Crystal	Space group	Functional	Remark	Result
monoclinic CGe₃PbSi₃	Cm	MACE-MPA-0 (machine-learned potential)	doubtful: it relaxed to a cell whose proportions differ from the given one's by over 8%	unit cell volume 324.0 Å³; number of formula units Z 2
PtPdSi	Amm2	PET-OMat-S (machine-learned potential)	-	unit cell volume (18 atoms) 263.1 Å³; volume per atom 14.62 Å³
hexagonal zinc telluride	P6₄22	optB86b-vdW	-	unit cell volume 156.1 Å³; number of atoms in the cell 6
tetragonal Al₁₆As₃₂Ga₁₅Sc	I4̄2m	r2SCANh	-	unit cell volume (Z = 2) 2929 Å³
monoclinic Au₁₁Mn₃	C2/m	r²SCAN	-	unit cell volume 476.6 Å³; number of atoms in the cell 28; volume per atom 17.02 Å³
cubic Cl₆Cs₂Th	Fm3̄m	r2SCAN+rVV10	-	unit cell volume (36 atoms) 1197 Å³
rhombohedral AuF₆Ni	R3̄	PET-OMat-S (machine-learned potential)	-	unit cell volume (hexagonal axes, 24 atoms) 323.3 Å³; volume per atom 13.47 Å³
hexagonal hafnium diboride	-	PET-OMAD-S (machine-learned potential)	-	unit cell volume (3 atoms) 29.27 Å³
rhombohedral Rh₃Y₂Zn	R3̄m	r2SCAN+SOC	-	unit cell volume (hexagonal axes, 18 atoms) 316.8 Å³
cubic dititanium carbide	Fd3̄m	PET-OMAD-S (machine-learned potential)	-	unit cell volume 625.0 Å³; number of formula units Z 16
Sc4ZrCo	P4/mmm	r²SCAN	-	unit cell volume (Z = 1) 130.7 Å³; volume per atom 21.78 Å³
orthorhombic AlB₃P₄	Imm2	r2SCAN+D3(BJ)	-	unit cell volume (Z = 4) 530.0 Å³
tetragonal Ge₄KNb₁₆Te₁₆	P4/m	r2SCAN+rVV10	-	unit cell volume 1068 Å³; number of atoms in the cell 37
hexagonal Mn₈Sn₄Tb₃	P6₃mc	PBE	-	unit cell volume (Z = 2) 553.2 Å³
tetragonal Au₂CaGaGe	P4/nmm	PET-OMAD-S (machine-learned potential)	-	unit cell volume (10 atoms) 198.8 Å³; volume per atom 19.88 Å³
orthorhombic As₂Ni₅	Ibam	SevenNet-0 (machine-learned potential)	-	unit cell volume 334.7 Å³; number of formula units Z 4
orthorhombic CoPdPt₄	Pmmm	PBEsol	-	unit cell volume 85.75 Å³; number of atoms in the cell 6; volume per atom 14.29 Å³
rhombohedral CdInO₄Y	R3m	PBEsol	-	unit cell volume (hexagonal axes, 21 atoms) 314.3 Å³
CuPdF4	P21/c	r²SCAN	-	unit cell volume (Z = 2) 156.8 Å³
tetragonal AgInO	P4₂22	MACE-MPA-0 (machine-learned potential)	-	unit cell volume 254.3 Å³; number of atoms in the cell 12
triclinic AlBi₃O₆	P1	r2SCANh	-	unit cell volume (Z = 2) 317.0 Å³; volume per atom 15.85 Å³
AgCuAl2	P4mm	PET-OMat-S (machine-learned potential)	-	unit cell volume 61.38 Å³; number of formula units Z 1
tetragonal CrReS₆	P4/m	PBEsol	-	unit cell volume 151.3 Å³; number of atoms in the cell 8; volume per atom 18.91 Å³
CuAu	I41/amd	r²SCAN	-	unit cell volume 117.1 Å³; number of atoms in the cell 8